First-principles data

TaNb2Ru5B2 (P4/mbm) was studied in r²SCAN, where its Nb quadrupolar coupling constant CQ (absolute value) equals 42.1 MHz, its Nb NQR frequency ν_NQR (highest line) equals 6.81 MHz, its EFG Vzz (B) equals -0.14 ×10²¹ V/m², its asymmetry parameter η of the B EFG tensor equals 0.41, its B quadrupolar coupling constant CQ (absolute value) equals 0.136 MHz and its B NQR frequency ν_NQR (highest line) equals 0.070 MHz.